Formula & Theory & Remark & κ$_{AF}$ at 100 K [W/(m·K)] & κ$_{AF}$ at 150 K [W/(m·K)] & κ$_{AF}$ at 200 K [W/(m·K)] & κ$_{AF}$ at 250 K [W/(m·K)] & κ$_{AF}$ at 400 K [W/(m·K)] & κ$_{AF}$ at 500 K [W/(m·K)] \\
\hline
a-Ag–Ge–Se–S (10 at.% Ag, 17 at.% Ge, 45 at.% Se and 28 at.% S) & r2SCAN+rVV10 & a learned potential made the glass; this method failed its lab check; its conductivities tend to be low & 0.141 & 0.150 & 0.153 & 0.155 & 0.157 & 0.158 \\
amorphous Hf oxynitride with 46% N & r2SCAN+rVV10 & a learned potential made the glass; this method failed its lab check; its conductivities tend to be low & 0.396 & 0.530 & 0.636 & 0.715 & 0.846 & 0.888 \\